Calculated properties

We ran r²SCAN on tetragonal Ru2CrGa in P4/mmm, No. 123 and found that its resistivity times mean free path along worst axis is 166 ×10⁻¹⁶ Ω m². We ran r²SCAN on CaRhSi2 in Cmcm and found that its resistivity times mean free path along worst axis is 28.6 ×10⁻¹⁶ Ω m². When monoclinic Cu5AgAl6 in P2/m, No. 10 is calculated with r²SCAN, the resistivity times mean free path along worst axis is 16.8 ×10⁻¹⁶ Ω m². When monoclinic Y4CuIn in P2_1/m, No. 11 is calculated with r²SCAN, the resistivity times mean free path along worst axis is 50.6 ×10⁻¹⁶ Ω m². When tetragonal CaY2Si2 in P4/mbm, No. 127 is calculated with r²SCAN, the resistivity times mean free path along worst axis is 43.6 ×10⁻¹⁶ Ω m². When tetragonal Ba9Mg4N in I4/m, No. 87 is calculated with r²SCAN, the resistivity times mean free path along worst axis is 111 ×10⁻¹⁶ Ω m². We ran r²SCAN on hexagonal LaPd2Pt3 in P6/mmm, No. 191 and found that its resistivity times mean free path along worst axis is 14.4 ×10⁻¹⁶ Ω m². When orthorhombic Mg2RhBi5 in Cmcm, No. 63 is calculated with r2SCAN+rVV10, the resistivity times mean free path along worst axis is 39.1 ×10⁻¹⁶ Ω m². When tetragonal Y2Pd3AlGe4 in P-4m2, No. 115 is calculated with r²SCAN, the resistivity times mean free path along worst axis is 71.3 ×10⁻¹⁶ Ω m². We ran r²SCAN on monoclinic Ti6GeC3 in P2_1/m, No. 11 and found that its resistivity times mean free path along worst axis is 42.4 ×10⁻¹⁶ Ω m². When tetragonal SrCu2GeP in I4mm, No. 107 is calculated with r²SCAN, the resistivity times mean free path along worst axis is 23.0 ×10⁻¹⁶ Ω m². When tetragonal Y2NbIr4Ga3 in P-4m2, No. 115 is calculated with r²SCAN, the resistivity times mean free path along worst axis is 27.3 ×10⁻¹⁶ Ω m². When orthorhombic Ti6Rh5Pd in Immm, No. 71 is calculated with r²SCAN, the resistivity times mean free path along worst axis is 14.2 ×10⁻¹⁶ Ω m². We ran r²SCAN on La4Ni2Pd in Cc and found that its resistivity times mean free path along worst axis is 54.8 ×10⁻¹⁶ Ω m². We ran r²SCAN on monoclinic SrPd3Bi2 in C2/m, No. 12 and found that its resistivity times mean free path along worst axis is 32.9 ×10⁻¹⁶ Ω m². We ran r²SCAN on tetragonal La2AgZn3Sn4 in P-4m2, No. 115 and found that its resistivity times mean free path along worst axis is 99.1 ×10⁻¹⁶ Ω m². We ran r²SCAN on monoclinic VNi3Pt6 in P2_1/m, No. 11 and found that its resistivity times mean free path along worst axis is 16.8 ×10⁻¹⁶ Ω m² and its spin polarisation of current is 42 %. When Mn2(PO4)3 in R-3 is calculated with r2SCAN+U, the resistivity times mean free path along worst axis is 148 ×10⁻¹⁶ Ω m² and the spin polarisation of current is -100 %. When triclinic Cu4MgGa2Al2O4(AsO4)4 in P1, No. 1 is calculated with r2SCAN+U, the resistivity times mean free path along worst axis is 659 ×10⁻¹⁶ Ω m² and the spin polarisation of current is -100 %. When tetragonal Hf3CuZn12 in P4/mmm, No. 123 is calculated with r²SCAN, the resistivity times mean free path along worst axis is 31.8 ×10⁻¹⁶ Ω m². We ran r²SCAN on Mg2TiRh3 in Cmmm and found that its resistivity times mean free path along worst axis is 16.0 ×10⁻¹⁶ Ω m². We ran r²SCAN on orthorhombic MgPdAl in Imma, No. 74 and found that its resistivity times mean free path along worst axis is 22.1 ×10⁻¹⁶ Ω m². When orthorhombic Ba4Pd3Cu in Pmm2, No. 25 is calculated with r²SCAN, the resistivity times mean free path along worst axis is 33.3 ×10⁻¹⁶ Ω m². When orthorhombic ScAg3 in Pmmn, No. 59 is calculated with r²SCAN, the resistivity times mean free path along worst axis is 22.2 ×10⁻¹⁶ Ω m².